When Co$_2$Si(P$_2$O$_7$)$_2$ (space group C2/c, monoclinic) is calculated with r2SCAN+U, the C44 is 39.3 GPa, the C55 is 59.8 GPa, the C66 is 53.9 GPa, the C15 is -23.5 GPa, the C25 is -9.8 GPa and the C35 is -10.3 GPa.